DFT results

With r2SCAN+rVV10, we obtain for barium gold arsenide (Ba₃Au₄As₄) [C2/m] a resistivity times mean free path along worst axis of 97.8 ×10⁻¹⁶ Ω m².

With r2SCAN, we obtain for Ti₂TeS₂ [P2₁/m] a resistivity times mean free path along worst axis of 569 ×10⁻¹⁶ Ω m² and a spin polarisation of current of -10 %.

Calculations on lanthanum yttrium copper germanide (LaYCu₂Ge₂) [P-3m1] with r2SCAN yield a resistivity times mean free path along worst axis of 65.0 ×10⁻¹⁶ Ω m².

Calculations on intermetallic Ba₃Ag₃Au₂ [Cmcm] with r2SCAN yield a resistivity times mean free path along worst axis of 36.9 ×10⁻¹⁶ Ω m².

Calculations on copper gold antimonide (Cu₆Au₅Sb) [Immm] with r2SCAN yield a resistivity times mean free path along worst axis of 13.8 ×10⁻¹⁶ Ω m².

With r2SCAN+rVV10, we obtain for yttrium scandium carbide (Y₃ScC₂) [C2/m] a resistivity times mean free path along worst axis of 83.9 ×10⁻¹⁶ Ω m² and a spin polarisation of current of 3 %.

With r2SCAN, we obtain for strontium rhodium germanide (Sr₂Rh₅Ge₄) [Fmmm] a resistivity times mean free path along worst axis of 35.1 ×10⁻¹⁶ Ω m².

Calculations on EuAmZrVO6 [Cm] with r2SCAN+U yield a resistivity times mean free path along worst axis of 143 ×10⁻¹⁶ Ω m² and a spin polarisation of current of 100 %.

Calculations on ZrRu2IrB [P4/mmm] with r2SCAN yield a resistivity times mean free path along worst axis of 20.4 ×10⁻¹⁶ Ω m².

With r2SCAN, we obtain for intermetallic Ba₂Ag₄Ga₃Al [P-4m2] a resistivity times mean free path along worst axis of 43.1 ×10⁻¹⁶ Ω m².

Calculations on CaGa2 [Imma] with r2SCAN yield a resistivity times mean free path along worst axis of 38.9 ×10⁻¹⁶ Ω m².

With r2SCAN, we obtain for Ti4ZnSnC2 [P-6m2] a resistivity times mean free path along worst axis of 116 ×10⁻¹⁶ Ω m².

With r2SCAN, we obtain for Ba₂Au₆GeSi [C2/m] a resistivity times mean free path along worst axis of 20.0 ×10⁻¹⁶ Ω m².

With r2SCAN, we obtain for intermetallic La₃Ir₂Ga₃ [C2/m] a resistivity times mean free path along worst axis of 31.3 ×10⁻¹⁶ Ω m².

Calculations on D022-ScAl₃ with r2SCAN yield a resistivity times mean free path along worst axis of 11.0 ×10⁻¹⁶ Ω m².

With r2SCAN, we obtain for intermetallic VPd₅Pt₂ [Pbam] a resistivity times mean free path along worst axis of 15.3 ×10⁻¹⁶ Ω m² and a spin polarisation of current of -1 %.

With r2SCAN, we obtain for lanthanum silver silicide (LaAgSi) [P6₃/mmc] a resistivity times mean free path along worst axis of 189 ×10⁻¹⁶ Ω m².

With r2SCAN, we obtain for intermetallic Ta₄Nb₂W₅ [P-1] a resistivity times mean free path along worst axis of 9.29 ×10⁻¹⁶ Ω m².

With r2SCAN, we obtain for intermetallic Nb₆VPd [I4/mmm] a resistivity times mean free path along worst axis of 18.7 ×10⁻¹⁶ Ω m².

With r2SCAN, we obtain for intermetallic Zr₂RhAu [Amm2] a resistivity times mean free path along worst axis of 18.8 ×10⁻¹⁶ Ω m².

Calculations on intermetallic La₂PdAl [P4/mmm] with r2SCAN yield a resistivity times mean free path along worst axis of 22.8 ×10⁻¹⁶ Ω m².

With r2SCAN, we obtain for intermetallic Zr₈Fe₂Ni [C2/m] a resistivity times mean free path along worst axis of 35.3 ×10⁻¹⁶ Ω m².

Calculations on intermetallic ZrZn₁₆ [Cmcm] with r2SCAN yield a resistivity times mean free path along worst axis of 29.2 ×10⁻¹⁶ Ω m².

With r2SCAN, we obtain for intermetallic Hf₃Fe₂In [P4/mmm] a resistivity times mean free path along worst axis of 22.5 ×10⁻¹⁶ Ω m² and a spin polarisation of current of 50 %.